Formula & Space group & Case & Method & Result \\
\hline
Bi$_4$Hf$_2$Ni$_4$Zr & I$\bar{4}$2m, no. 121 & at 600 K & r2SCAN & lattice thermal conductivity within one 100 nm grain (a) 2.4 W/(m K); lattice thermal conductivity within one 100 nm grain (b) 2.4 W/(m K); lattice thermal conductivity within one 100 nm grain (c) 2.2 W/(m K) \\
CuNaO & I4/mmm, no. 139 & at 300 K & r2SCAN & lattice thermal conductivity within one 100 nm grain (a) 3.8 W/(m K); lattice thermal conductivity within one 100 nm grain (b) 3.8 W/(m K); lattice thermal conductivity within one 100 nm grain (c) 3.6 W/(m K) \\
BiMg$_3$Sb & P3m1, no. 156 & at 300 K & r2SCAN+rVV10 & lattice thermal conductivity within one 100 nm grain (a) 1.1 W/(m K); lattice thermal conductivity within one 100 nm grain (b) 1.1 W/(m K); lattice thermal conductivity within one 100 nm grain (c) 0.86 W/(m K) \\
Eu$_5$O$_{12}$Ru$_2$ & C2/m, no. 12 & at 300 K & r2SCAN & lattice thermal conductivity within one 100 nm grain (a) 4.5 W/(m K); lattice thermal conductivity within one 100 nm grain (b) 6.9 W/(m K); lattice thermal conductivity within one 100 nm grain (c) 4.0 W/(m K) \\
Co$_3$O$_6$Y & C2/m, no. 12 & at 600 K & r2SCAN+U & lattice thermal conductivity within one 100 nm grain (a) 16 W/(m K); lattice thermal conductivity within one 100 nm grain (b) 13 W/(m K); lattice thermal conductivity within one 100 nm grain (c) 5.6 W/(m K) \\
O$_9$Sc$_2$Te$_3$ & P6$_3$/m, no. 176 & at 300 K & r2SCAN & lattice thermal conductivity within one 100 nm grain (a) 0.88 W/(m K); lattice thermal conductivity within one 100 nm grain (b) 0.88 W/(m K); lattice thermal conductivity within one 100 nm grain (c) 2.4 W/(m K) \\
AsFeP & P2$_1$/c, no. 14 & at 300 K & r2SCAN & lattice thermal conductivity within one 100 nm grain (a) 14 W/(m K); lattice thermal conductivity within one 100 nm grain (b) 19 W/(m K); lattice thermal conductivity within one 100 nm grain (c) 17 W/(m K) \\
AgO$_{13}$Sb$_5$ & Cmcm, no. 63 & at 300 K & r2SCAN & lattice thermal conductivity within one 100 nm grain (a) 3.6 W/(m K); lattice thermal conductivity within one 100 nm grain (b) 2.7 W/(m K); lattice thermal conductivity within one 100 nm grain (c) 1.8 W/(m K) \\
BaO$_8$PdV$_2$ & P$\bar{3}$, no. 147 & at 600 K & r2SCAN & lattice thermal conductivity within one 100 nm grain (a) 1.6 W/(m K); lattice thermal conductivity within one 100 nm grain (b) 1.6 W/(m K); lattice thermal conductivity within one 100 nm grain (c) 1.1 W/(m K) \\
AgAsCa & Pnma, no. 62 & at 300 K & r2SCAN & lattice thermal conductivity within one 100 nm grain (a) 1.0 W/(m K); lattice thermal conductivity within one 100 nm grain (b) 1.1 W/(m K); lattice thermal conductivity within one 100 nm grain (c) 0.89 W/(m K) \\
O$_7$P$_2$Sn & P2$_1$/c, no. 14 & at 600 K & r2SCAN & lattice thermal conductivity within one 100 nm grain (a) 1.5 W/(m K); lattice thermal conductivity within one 100 nm grain (b) 1.4 W/(m K); lattice thermal conductivity within one 100 nm grain (c) 1.5 W/(m K) \\
Ga$_4$MnSe$_8$Zn & C2, no. 5 & at 300 K & r2SCAN+rVV10 & lattice thermal conductivity within one 100 nm grain (a) 3.0 W/(m K); lattice thermal conductivity within one 100 nm grain (b) 3.9 W/(m K); lattice thermal conductivity within one 100 nm grain (c) 2.8 W/(m K) \\
Mg5CdO6 & C2/m & at 600 K & r2SCAN & lattice thermal conductivity within one 100 nm grain (a) 3.7 W/(m K); lattice thermal conductivity within one 100 nm grain (b) 3.1 W/(m K); lattice thermal conductivity within one 100 nm grain (c) 3.9 W/(m K) \\
LiO$_{12}$P$_4$Sm & C2/c, no. 15 & at 300 K & r2SCAN & lattice thermal conductivity within one 100 nm grain (a) 2.3 W/(m K); lattice thermal conductivity within one 100 nm grain (b) 2.4 W/(m K); lattice thermal conductivity within one 100 nm grain (c) 2.0 W/(m K) \\
Al$_4$As$_4$SeZn & R3m, no. 160 & at 600 K & r2SCAN & lattice thermal conductivity within one 100 nm grain (a) 7.7 W/(m K); lattice thermal conductivity within one 100 nm grain (b) 7.7 W/(m K); lattice thermal conductivity within one 100 nm grain (c) 2.8 W/(m K) \\
LiMg$_2$N$_4$Re & Pmn2$_1$, no. 31 & at 300 K & r2SCAN & lattice thermal conductivity within one 100 nm grain (a) 7.7 W/(m K); lattice thermal conductivity within one 100 nm grain (b) 7.8 W/(m K); lattice thermal conductivity within one 100 nm grain (c) 11 W/(m K) \\
Nd$_2$O$_4$SeSi & Pbcm, no. 57 & at 300 K & r2SCAN & lattice thermal conductivity within one 100 nm grain (a) 1.8 W/(m K); lattice thermal conductivity within one 100 nm grain (b) 2.5 W/(m K); lattice thermal conductivity within one 100 nm grain (c) 1.7 W/(m K) \\
Be2SnGeAs4 & I-4 & at 600 K & r2SCAN & lattice thermal conductivity within one 100 nm grain (a) 6.4 W/(m K); lattice thermal conductivity within one 100 nm grain (b) 6.4 W/(m K); lattice thermal conductivity within one 100 nm grain (c) 5.2 W/(m K) \\
PrRbS$_2$ & R$\bar{3}$m, no. 166 & at 600 K & r2SCAN+rVV10 & lattice thermal conductivity within one 100 nm grain (a) 1.7 W/(m K); lattice thermal conductivity within one 100 nm grain (b) 1.7 W/(m K); lattice thermal conductivity within one 100 nm grain (c) 0.93 W/(m K) \\
ordered YAgTe$_{1.5}$Se$_{0.5}$ & Cm, no. 8 & at 300 K & r2SCAN+rVV10 & lattice thermal conductivity within one 100 nm grain (a) 0.71 W/(m K); lattice thermal conductivity within one 100 nm grain (b) 0.68 W/(m K); lattice thermal conductivity within one 100 nm grain (c) 0.58 W/(m K) \\
Na2CaP2O7 & P-1 & at 300 K & r2SCAN & lattice thermal conductivity within one 100 nm grain (a) 1.3 W/(m K); lattice thermal conductivity within one 100 nm grain (b) 1.4 W/(m K); lattice thermal conductivity within one 100 nm grain (c) 1.2 W/(m K) \\
CrVMoO7 & P-1 & at 300 K & r2SCAN+U & lattice thermal conductivity within one 100 nm grain (b) 1.8 W/(m K) \\
MgO$_6$Si$_2$V & C2/c, no. 15 & at 600 K & r2SCAN+U & lattice thermal conductivity within one 100 nm grain (a) 3.5 W/(m K); lattice thermal conductivity within one 100 nm grain (b) 3.0 W/(m K); lattice thermal conductivity within one 100 nm grain (c) 5.4 W/(m K) \\
CaMnTi(PO4)3 & Cc & at 300 K & r2SCAN+U & lattice thermal conductivity within one 100 nm grain (c) 1.4 W/(m K) \\